First-principles data

Compound	Space group	Theory	Remark	Result
SmPO$_{4}$	P6$_{2}$22, No. 180	r²SCAN+rVV10	-	conventional cell volume (18 atoms) 267.5 Å³
Mn-Fe-Co compound Mn$_{5}$Fe$_{2}$Co$_{3}$	P4/mmm, No. 123	SevenNet-l3i5 (machine-learned potential)	doubtful: it relaxed to a cell whose proportions differ from the given one's by over 8%	cell volume V (Z = 1) 105.3 Å³; volume per atom 10.53 Å³
Ga$_{5}$P$_{4}$As	I-4m2, No. 119	PET-MAD-S 1.6 (machine-learned potential)	-	conventional cell volume 414.3 Å³; number of formula units Z 2; volume per atom 20.72 Å³
calcium fluosilicate (CaSiF6)	Fm-3m	r²SCAN	-	cell volume 489.2 Å³; number of atoms in the cell 32
KAs$_{4}$O$_{6}$I	P6/mmm, No. 191	SCAN+rVV10	-	cell volume (12 atoms) 218.2 Å³
GdSiTe$_{3}$	C2/m, No. 12	r²SCAN+rVV10	-	cell volume (20 atoms) 683.6 Å³
AlGa3N2PAs	Cm	r²SCAN+SOC	-	cell volume V (16 atoms) 252.0 Å³; volume per atom 15.75 Å³
zinc selenide (Zn$_{4}$Se$_{5}$)	C2, No. 5	r²SCAN+rVV10	-	unit-cell volume 831.6 Å³; number of formula units Z 4; volume per atom 23.10 Å³
Bi$_{3}$O$_{4}$Cl	P4/mmm, No. 123	r²SCAN	-	volume of the unit cell (Z = 1) 140.1 Å³; volume per atom 17.51 Å³
K$_{3}$SiF$_{7}$	P4/mbm, No. 127	r²SCAN	-	unit-cell volume 321.0 Å³; number of atoms in the cell 22; volume per atom 14.59 Å³
Li$_{2}$Al$_{2}$Se$_{3}$Te	C2, No. 5	SevenNet-0+D3(BJ) (machine-learned potential)	-	cell volume V (16 atoms) 381.8 Å³; volume per atom 23.86 Å³
PbSnSeTe	Pmm2, No. 25	SCAN	-	volume of the unit cell 249.5 Å³; number of formula units Z 2
Br1 Cs2 I5 Pd1	Fmm2	r²SCAN+rVV10	-	unit cell volume 1404 Å³; number of formula units Z 4
silver magnesium scandium fluoride (Ag$_{24}$Mg$_{7}$ScF$_{48}$)	P-1, No. 2	r²SCAN	-	cell volume V 1066 Å³; number of formula units Z 1; volume per atom 13.33 Å³
rubidium hafnium arsenide (Rb$_{2}$HfAs$_{2}$)	Ibam, No. 72	r²SCAN+rVV10	-	volume of the conventional unit cell (20 atoms) 712.4 Å³
Sc$_{4}$SbS$_{3}$	I4/mmm, No. 139	GGA-PBEsol	-	unit cell volume (16 atoms) 306.3 Å³
Zn3Al2Sb2Te3	P1	r²SCAN+rVV10	-	conventional cell volume 286.5 Å³; number of formula units Z 1
Rb$_{2}$TlPBr$_{6}$	Fm-3m, No. 225	r²SCAN	-	conventional cell volume (40 atoms) 1431 Å³
CsRbGe$_{2}$I$_{6}$	P4/mmm, No. 123	GGA-PBEsol	-	cell volume 402.8 Å³; number of formula units Z 1; volume per atom 40.28 Å³
Al8Ge	I4/mmm	r²SCAN	-	unit cell volume 290.2 Å³; number of formula units Z 2
La3TlZn2	P-3m1	GGA-PBEsol	-	conventional cell volume (Z = 1) 161.1 Å³
cesium nickel hydride (Cs$_{2}$NiH$_{5}$)	P4/mmm, No. 123	r²SCAN	-	volume of the unit cell (Z = 1) 153.2 Å³
AlSbSiS	P3m1, No. 156	r²SCAN+D3(BJ)	-	unit cell volume 101.6 Å³; number of atoms in the cell 4
vanadium cobalt silicide (V$_{5}$Co$_{6}$Si)	Cmmm, No. 65	GGA-PBEsol	-	conventional cell volume (Z = 2) 276.9 Å³; volume per atom 11.54 Å³